Calculated properties

* Bi3S3O2 (I4/mmm): PET-OMAD-S+D3(BJ) (machine-learned potential) lowest optical-branch frequency at the BZ center (negative for an imaginary mode) 11.79 cm^-1